Simulation summary

Pb2FeNbO6 (space group P4/mmm) by r²SCAN+rVV10 => cell volume V 127.3 Å³, number of formula units Z 1
ScInGaNiO6 (space group R3, No. 146) by r²SCAN+rVV10 => cell volume V (hexagonal axes) 319.3 Å³, number of formula units Z 3
ScGaN2 (space group R3m, No. 160) by PET-OMat-S+D3(BJ) (machine-learned potential) => cell volume V (hexagonal axes, 12 atoms) 155.7 Å³
Yb3(PO4)2 (space group R-3m) by r²SCANh => cell volume V (hexagonal axes, Z = 3) 454.0 Å³
CuC4N2H4Cl2 (space group C2/m) by rVV10 => cell volume V 299.9 Å³, number of atoms in the cell 26
Ag3Si (space group P6_3/mmc, No. 194) by GGA-PBEsol => cell volume V 128.9 Å³, number of formula units Z 2
Cu2SiS3 (space group Cmc2_1, No. 36) by SG4 => cell volume V (Z = 4) 407.8 Å³, volume per atom 16.99 Å³
Cs2SiP2 (space group Ibam, No. 72) by GGA-PBEsol => cell volume V (Z = 4) 640.1 Å³
indium(III) antimonide (InSb) by optB88-vdW => cell volume V 294.7 Å³, number of atoms in the cell 8
Ti3CN2 (space group P2_1/m, No. 11) by GGA-PBE => cell volume V (12 atoms) 117.4 Å³
Hf2TaNbC4 (space group P2/m, No. 10) by r2SCAN meta-GGA => cell volume V 94.16 Å³, number of formula units Z 1, volume per atom 11.77 Å³
silver metagermanate (Ag2GeO3) (space group Imm2, No. 44) by HSE06 hybrid DFT (remark: doubtful: it relaxed to a cell whose proportions differ from the given one's by over 8%) => cell volume V 180.7 Å³, number of atoms in the cell 12, volume per atom 15.06 Å³